Computed values

We ran PET-OMat-S (machine-learned potential) on a (112̄0)-oriented surface of As1 P1 Si1 Zn1 (R3m) (3.8 Å thin film) and found that its surface energy is 0.49 J/m2.